{"compound": "Co3Si", "space_group": "P6_3/mmc, No. 194", "method": "HSE06", "remark": "doubtful: a missing or small moment may come from starting with too little spin, or none", "DOS within ~0.4 eV of EF [states/eV per atom]": 0.485}
{"compound": "YSn", "space_group": "P2_1/m, No. 11", "method": "PBEsol", "DOS within ~0.4 eV of EF [states/eV per atom]": 0.561, "Hill shear modulus [GPa]": 37.17, "Hill Young's modulus EH [GPa]": 95.11, "Poisson's ratio νH in the Hill approximation": 0.279, "aggregate compressional wave velocity VP [km/s]": 4.327, "transverse acoustic velocity vT in polycrystalline form [km/s]": 2.394}